compound	symmetry	system	theory	E_ads of CO (HSE06) [eV]
PdSiSe3	P4212	(110) surface, slab: large	the study of adsorption in HSE06 (starting from r²SCAN's structures)	-0.57